{"compound": "Sr2Ag3ZnSn4", "space_group": "P-4m2", "method": "r2SCAN meta-GGA", "modulus of rigidity (G) [GPa]": 16.9, "Young's modulus (Y) [GPa]": 46.1, "Poisson's coefficient ν": 0.36, "volumetric mass density [g/cm3]": 6.86, "bulk modulus under hydrostatic loading [GPa]": 56.3}
{"compound": "orthorhombic MoO2F2 (molybdenum dioxydifluoride)", "space_group": "Pmc21", "system": "free holes", "method": "HSE06 with spin–orbit coupling", "maximum S²σ/τ at 300 K [×10¹⁰ W/(m K² s)]": 10, "maximum S²σ/τ at 600 K [×10¹⁰ W/(m K² s)]": 19, "maximum S²σ/τ at 900 K [×10¹⁰ W/(m K² s)]": 26}